tetragonal Sn2BiTaO6 (No. 87); CHGNet 0.3.0 (machine-learned potential); cell volume V (Z = 2): 304.9 Å³
Hg4SSeTe2 (C2); r²SCAN; unit cell volume (16 atoms): 504.5 Å³
hexagonal CaCu2 (No. 191); r²SCAN; cell volume V: 57.96 Å³; number of atoms in the cell: 3
Bi2Te3 (R3m); optB88-vdW; unit cell volume (hexagonal axes, 15 atoms): 558.2 Å³
orthorhombic Mg2ZnSSe2 (No. 44); r²SCAN; unit cell volume: 286.2 Å³; number of atoms in the cell: 12; volume per atom: 23.85 Å³
tetragonal RhCu5Au4 (No. 123); r²SCAN; conventional cell volume (10 atoms): 141.7 Å³
tetragonal Cr2MnSnN (No. 123); r²SCAN; cell volume V (Z = 1): 69.50 Å³
tetragonal SrCa2NAs (No. 123); HSE; unit-cell volume (5 atoms): 115.1 Å³
orthorhombic Co2WSi2 (No. 69); DFT-LDA; unit cell volume: 237.3 Å³; number of formula units Z: 4
orthorhombic TiMo (No. 65); DFT-LDA; unit cell volume: 59.94 Å³; number of atoms in the cell: 4
rhombohedral Ti4FeIr2Cu (No. 166); GGA-PBEsol; unit cell volume (hexagonal axes, 24 atoms): 335.3 Å³
tetragonal CaNi4Sn2 (No. 140); r²SCAN; volume of the unit cell (28 atoms): 455.3 Å³
Li2MgPb (F-43m); r²SCAN; volume of the conventional unit cell (Z = 4): 322.9 Å³; volume per atom: 20.18 Å³
monoclinic In3AlSb3As (No. 6); PET-OMat-S (machine-learned potential); unit-cell volume: 263.7 Å³; number of formula units Z: 1
tetragonal SrCaAu4O8 (No. 82); GGA-PBEsol; conventional cell volume: 373.1 Å³; number of atoms in the cell: 28; volume per atom: 13.32 Å³
monoclinic GeSiN2O (No. 4); MACE-MPA-0 (machine-learned potential); cell volume: 132.3 Å³; number of atoms in the cell: 10
rhombohedral Ru4Pb3Si (No. 146); SCAN; unit cell volume (hexagonal axes, 24 atoms): 418.3 Å³; volume per atom: 17.43 Å³
hexagonal Na5AgTe3 (No. 189); GGA-PBEsol; conventional cell volume (Z = 1): 290.1 Å³
hexagonal SrCd3Al2 (No. 191); r2SCAN+SOC; unit cell volume (Z = 1): 140.8 Å³
orthorhombic ordered CaGa0.5Al0.5 (No. 63); r²SCAN; cell volume (16 atoms): 392.0 Å³
rhombohedral AgIn (No. 166); DFT-LDA; volume of the conventional unit cell (hexagonal axes, Z = 3): 115.0 Å³
CsCaInBr2Cl4 (C2); PET-OMat-S (machine-learned potential); volume of the unit cell (18 atoms): 685.9 Å³
tetragonal Sr2Sb (No. 139); r²SCAN; unit cell volume (12 atoms): 453.1 Å³; volume per atom: 37.76 Å³
Be2AlNi3 (P-3m1); GGA-PBE; unit cell volume (6 atoms): 60.63 Å³
tetragonal FePdAl2 (No. 123); r²SCAN; unit cell volume (Z = 1): 50.82 Å³
Rb3NaAu2As2 (Pm); r²SCAN; unit cell volume: 247.6 Å³; number of formula units Z: 1
tetragonal zircon BiVO4; MACE-MPA-0 (machine-learned potential); volume of the unit cell (24 atoms): 355.3 Å³
K2Si2O5·10H2O (C2); r2SCAN+rVV10; unit cell volume: 638.8 Å³; number of formula units Z: 2
orthorhombic VOF (No. 31); r²SCAN; volume of the unit cell: 65.16 Å³; number of atoms in the cell: 6; volume per atom: 10.86 Å³
monoclinic Sb2S3 (No. 11); GGA-PBEsol; unit cell volume: 263.7 Å³; number of formula units Z: 2
CuCdGaTe3 (Cm); r²SCAN; cell volume V (Z = 2): 357.7 Å³
orthorhombic Sc2HfP2 (No. 71); GGA-PBEsol; unit cell volume: 199.2 Å³; number of formula units Z: 2